r²SCAN predicts that Cu2HgSiTe2S2 (Fmm2) has a conventional cell volume of 755.8 Å³ and a number of atoms in the cell of 32.